Computed values

Formula  Space group  Functional  Remark  Result  measured
Ce2PuN2Te2  C2/m  r²SCAN  -  free-carrier plasma frequency 0.57 eV; rms electron group velocity at EF 0.93 ×10⁵ m/s; interconnect figure of merit ρλ 161 ×10⁻¹⁶ Ω m²; smallest intraband plasma frequency 0.52 eV; max. plasma freq. 0.61 eV; ρλ along the most favorable axis 135 ×10⁻¹⁶ Ω m²  -
orthorhombic Ba3Ni2Ga9  Immm, #71  r²SCAN  -  real permittivity ε′ at 633 nm -1.8; imaginary dielectric function ε2(633 nm) 22  -
orthorhombic Mg2AsN3  Cmc21, #36  HSE  -  calculated VBM–CBM gap 4.14 eV  -
hexagonal K3SmGa3B12S12I  P6322, #182  r2SCAN0  4f levels left out  calculated VBM–CBM gap 4.32 eV  optical gap 2.35 eV (diffuse reflectance)